crystal & symmetry & method & heat capacity at 50 K and constant volume [J/(mol K)] & heat capacity at 100 K and constant volume [J/(mol K)] & heat capacity at 200 K and constant volume [J/(mol K)] & heat capacity at 298 K and constant volume [J/(mol K)] & heat capacity at 600 K and constant volume [J/(mol K)] & heat capacity at 1000 K and constant volume [J/(mol K)] \\
\hline
monoclinic C$_3$H$_5$Cl$_3$MnN$_2$ & C2/c & r²SCAN+rVV10 & 57 & 108 & 146 & 175 & 244 & 287 \\
cubic LiCdSb & F$\bar{4}$3m & r²SCAN+rVV10 & 28.5 & 51.0 & 66.6 & 70.8 & 73.8 & 74.4 \\
triclinic FeZrF$_6$ & P$\bar{1}$ & r²SCAN+U & 44.0 & 95.2 & 147.2 & 170.4 & 191.2 & 196.0 \\
α-germanium(IV) nitride (Ge3N4) & - & r²SCAN & 11.2 & 41.3 & 86.1 & 114.1 & 152.6 & 165.9 \\
ε-Au$_3$In & - & r²SCAN & 67.6 & 89.2 & 96.8 & 98.4 & 99.6 & 99.6 \\
trigonal ZnGeTeO$_6$ & P312 & r²SCAN & 21.6 & 57.6 & 120.6 & 160.2 & 204.3 & 216.9 \\
SrTiSi3O9 & P-6c2 & r²SCAN & 34 & 88 & 174 & 228 & 304 & 330 \\
monoclinic silver plumbite (Ag$_2$PbO$_2$) & C2/c & r²SCAN & 49.0 & 72.0 & 98.0 & 110.0 & 120.5 & 123.0 \\
monoclinic MnAsO$_4$·H$_2$O & C2/c & r²SCAN+U & 18.0 & 54.0 & 105.3 & 136.8 & 180.0 & 198.9 \\
orthorhombic dysprosium manganite (DyMnO$_3$) & Pnma & r²SCAN+U & 14.5 & 39.0 & 78.0 & 98.0 & 117.0 & 122.0 \\
cubic Ba$_2$MnIrO$_6$ & Fm$\bar{3}$m & r²SCAN+U & 54 & 120 & 183 & 211 & 238 & 245 \\
tetragonal MnGa$_2$ & P4/mmm & r²SCAN & 19.8 & 45.3 & 64.5 & 69.9 & 73.5 & 74.4 \\
hexagonal Cs$_3$Ir$_2$H$_9$ & P6$_3$/mmc & r²SCAN & 94 & 116 & 148 & 185 & 259 & 302 \\
monoclinic Ag$_3$CrF$_7$ & Cm & r²SCAN+U & 77 & 144 & 214 & 242 & 265 & 271 \\
Ca2RhHfO6 & P21/c & r²SCAN & 25 & 83 & 162 & 199 & 234 & 244 \\
LiYMo3O8 & P3m1 & r²SCAN+U & 34 & 90 & 187 & 243 & 299 & 315 \\
VSb(PO4)2 & P21/m & r²SCAN+U & 30 & 80 & 154 & 198 & 260 & 283 \\
monoclinic EuPS$_3$ & P2$_1$/c & r²SCAN & 34.0 & 65.5 & 95.0 & 108.0 & 119.5 & 123.0 \\
orthorhombic Mg$_3$Nb$_2$O$_8$ & Cmce & r²SCAN & 23 & 86 & 186 & 239 & 296 & 313 \\
AuCu3-type LaPd$_3$ & - & r²SCAN & 48.8 & 81.2 & 94.8 & 97.6 & 99.2 & 99.6 \\
FeB-type HfSi & Pnma & r²SCAN & 10.0 & 23.6 & 38.4 & 44.0 & 48.2 & 49.2 \\
SrCaCoN2 & C2/m & r²SCAN & 20.5 & 53.0 & 89.0 & 104.5 & 119.0 & 122.5 \\
InPO4·2H2O & P21/c & r²SCAN & 26 & 66 & 122 & 162 & 222 & 253 \\
rhombohedral K$_3$(CO$_3$)F & R$\bar{3}$c & r²SCAN & 48.0 & 101.6 & 137.6 & 153.6 & 179.2 & 190.4 \\